Simulation summary

We ran EAM (force field) on cubic intermetallic TaTiW2 [No. 221] and found that its unit cell volume (16 atoms) is 267.3 Å³.